{"formula": "amorphous 75.5Ta2O5–13.2Y2O3–11.3ZrO2 (mol%)", "xc": "r²SCAN+rVV10", "remark": "a learned potential made the glass; this method failed its lab check; its conductivities tend to be low", "thermal conductivity at room temperature from Allen-Feldman theory [W/m·K]": 0.673, "thermal diffusivity D at room temperature [mm²/s]": 0.305}
{"formula": "RbKZn2Sb2 (rubidium potassium zinc antimonide)", "sg": "#164", "xc": "r²SCAN+rVV10", "effective mass of electrons [m_0]": 0.10}
{"formula": "GdF3", "sg": "Pnma", "case": "at 600 K", "xc": "DFT (r2SCAN)", "lattice thermal conductivity κ_L [W/m·K]": 2.2, "isotopically pure κ_ph [W/m·K]": 2.2, "lattice thermal conductivity κ_L for 100 nm grains [W/m·K]": 1.9, "phononic thermal diffusivity [mm²/s]": 0.69, "volumetric heat capacity at constant volume [MJ/(m³ K)]": 3.18, "heat-capacity-weighted relative anharmonic linewidth (% of phonon frequency)": 6.3}
{"formula": "Hf4ZnGa", "sg": "P4/mcc", "case": "(101) surface, 4.0 Å film", "xc": "DFT (r2SCAN)", "E_surf [J/m²]": 1.90}
{"formula": "Cs3Ca2Br4Cl3", "sg": "#71", "xc": "r²SCAN+rVV10", "formation energy per atom [eV/atom]": -2.40}
{"formula": "tetragonal thallium monoselenide", "xc": "r²SCAN + SOC", "remark": "The undoped crystal's own electrons and holes change the coefficient by 10 μV/K or more up to 10¹⁸ per cm³ at 300 K, up to 10¹⁹ at 600 K and up to 10²⁰ at 900 K, and the second set's often at heavier doping and lower temperature too. Those values, of which some even have their sign reversed, hang on the gap, and on giving electrons and holes the same relaxation time. r2SCAN usually makes a gap too narrow. HSE06 gives these bands a gap of 0.44 eV", "Seebeck coefficient S_a of the undoped material at room temperature [uV/K]": -61, "Seebeck coefficient S_a of the undoped material at 600 K [uV/K]": -51, "Seebeck coefficient S_a of the undoped material at 900 K [uV/K]": -51, "S_c (undoped, 300 K) [uV/K]": -309, "S_c (undoped, 600 K) [uV/K]": -234, "S_c (undoped, 900 K) [uV/K]": -212}
{"formula": "ErHCl", "sg": "#166", "xc": "r²SCAN+rVV10", "erbium 5d density of states at the Fermi energy per eV per erbium atom": 0.41, "hydrogen 1s density of states at the Fermi energy per eV per hydrogen atom": 0.001, "chlorine 3p density of states at the Fermi energy per eV per chlorine atom": 0.009}
{"formula": "Ga2Al2AsSb3", "sg": "#156", "case": "(11-20) biaxial strain, ε = -2%", "xc": "PET-MAD-S 1.6 (machine-learned potential)", "strain energy per atom [meV/atom]": 7.841, "mean in-plane normal stress in the tension-positive convention [GPa]": -2.317}